compound, space group, method, result
CaAuIn, P63/mmc, r2SCAN meta-GGA, mean Bader charge (Ca) 1.40 e; mean Bader charge (Au) -1.39 e; mean Bader charge (In) -0.01 e
TiSe2, P-3c1, r2SCAN+rVV10, mean Bader charge (Ti) 1.71 e; mean Bader charge (Se) -0.85 e
tetragonal ordered Mg₀.₅Zn₀.₅Au, "P4/mmm, #123", r2SCAN meta-GGA, mean Bader charge (Mg) 1.63 e; mean Bader charge (Au) -1.07 e; mean Bader charge (Zn) 0.51 e
BaPd2Sb2, P21/m, r2SCAN+rVV10, mean Bader charge (Ba) 1.28 e; mean Bader charge (Pd) -0.60 e; mean Bader charge (Sb) -0.04 e
monoclinic LaMg₂Ni₂, "C2/m, #12", r2SCAN meta-GGA, mean Bader charge (La) 1.26 e; mean Bader charge (Mg) 1.09 e; mean Bader charge (Ni) -1.72 e
Ag3In3Ga8, Immm, r2SCAN meta-GGA, mean Bader charge (Ag) -0.26 e; mean Bader charge (In) 0.37 e; mean Bader charge (Ga) -0.04 e
Cu2OF2, Ibam, r2SCAN+U, mean Bader charge (Cu) 1.31 e; mean Bader charge (O) -1.05 e; mean Bader charge (F) -0.78 e
monoclinic ScRhO₃, "P2₁/c, #14", r2SCAN meta-GGA, mean Bader charge (Sc) 2.10 e; mean Bader charge (Rh) 1.32 e; mean Bader charge (O) -1.14 e
monoclinic Hf₂AlGe, "P2₁/m, #11", r2SCAN meta-GGA, mean Bader charge (Hf) 1.21 e; mean Bader charge (Al) -0.22 e; mean Bader charge (Ge) -2.21 e
cubic K₂UTiO₆, "Fm3̄m, #225", r2SCAN meta-GGA, mean Bader charge (K) 0.84 e; mean Bader charge (U) 2.97 e; mean Bader charge (Ti) 2.37 e; mean Bader charge (O) -1.17 e
tetragonal ScAg₆Si₂, "P4/mmm, #123", r2SCAN meta-GGA, mean Bader charge (Sc) 1.61 e; mean Bader charge (Ag) -0.14 e; mean Bader charge (Si) -0.39 e
monoclinic ScZrAg₆, "C2/m, #12", r2SCAN meta-GGA, mean Bader charge (Sc) 1.62 e; mean Bader charge (Zr) 1.62 e; mean Bader charge (Ag) -0.54 e